Computed values

rhombohedral LaAgZn2 [R3m, #160] by DFT (PBEsol) => unit cell volume (hexagonal axes) 252.7 Å³, number of formula units Z 3, volume per atom 21.06 Å³
trigonal In2GaNSb2 [P3m1, #156] by PET-MAD-S 1.6 (machine-learned potential) => unit cell volume 155.1 Å³, number of formula units Z 1
CaMnF6 [C2/m] by SevenNet-0+D3(BJ) (machine-learned potential) => volume of the conventional unit cell 240.5 Å³, number of formula units Z 2
KY2AgO4 [C2/m] by DFT (PBEsol) => cell volume (16 atoms) 237.0 Å³
B3 BeSe by PBE+D3 => volume of the unit cell (Z = 4) 133.4 Å³, volume per atom 16.67 Å³
orthorhombic ordered Cd0.25Zn0.75S [Amm2, #38] by DFT (PBEsol) => cell volume (16 atoms) 345.1 Å³
rhombohedral Ga2Al3Ge3Te4 [R-3m, #166] by r2SCAN+rVV10 => cell volume V (hexagonal axes, 72 atoms) 1999 Å³
hexagonal Sb2Te [P-3m1, #164] by rev-vdW-DF2 => volume of the conventional unit cell 288.4 Å³, number of atoms in the cell 9
In2GaP3 [P-4m2] by DFT (PBEsol) => unit-cell volume 282.6 Å³, number of atoms in the cell 12
hexagonal Pt2Ge [P6_3/mmc, #194] by DFT (PBEsol) (remark: doubtful: it relaxed to a cell whose proportions differ from the given one's by over 8%) => cell volume V (6 atoms) 91.61 Å³
tetragonal Sc2Sn3Bi [I4_1/amd, #141] by DFT (r2SCAN) => unit cell volume (24 atoms) 592.6 Å³
trigonal In2GaTe3 [P-3m1, #164] by PET-MAD-S 1.6 (machine-learned potential) => unit cell volume (Z = 1) 171.7 Å³
monoclinic BiGa7Al24N32 [Cm, #8] by r2SCANh => cell volume 1382 Å³, number of formula units Z 2, volume per atom 10.80 Å³
tetragonal SrY2BeO5 [I4/mcm, #140] by DFT (r2SCAN) => unit cell volume 422.6 Å³, number of formula units Z 4, volume per atom 11.74 Å³
rhodochrosite (MnCO3) [R-3c] by DFT (PBE) => cell volume V (hexagonal axes) 315.2 Å³, number of atoms in the cell 30
CoCu2Al [P4/mmm] by MACE-MPA-0 (machine-learned potential) => cell volume V 48.50 Å³, number of formula units Z 1
TiRu5Si4 [P4/mmm] by DFT (r2SCAN) => volume of the unit cell 127.5 Å³, number of formula units Z 1
monoclinic Cs4Pd2Te3Se [Pm, #6] by DFT (PBEsol) => volume of the unit cell 352.4 Å³, number of formula units Z 1
cubic IrPtCuAl [F-43m, #216] by MACE-MPA-0 (machine-learned potential) => conventional cell volume (Z = 4) 218.6 Å³
MgCdSSe [Pmc21] by DFT (PBEsol) => cell volume 202.3 Å³, number of atoms in the cell 8
rhombohedral Sc6WO12 [R-3, #148] by DFT (r2SCAN) => unit cell volume (hexagonal axes, Z = 3) 645.2 Å³
monoclinic Li2YBiTe4 [P2/m, #10] by DFT (PBEsol) => conventional cell volume 224.6 Å³, number of formula units Z 1
tetragonal Cs2RbTaSe8 [I-42m, #121] by DFT (r2SCAN) => unit-cell volume 822.9 Å³, number of formula units Z 2, volume per atom 34.29 Å³
orthorhombic CsPbNpO6 [Imma, #74] by DFT (r2SCAN) => cell volume 670.0 Å³, number of formula units Z 4, volume per atom 18.61 Å³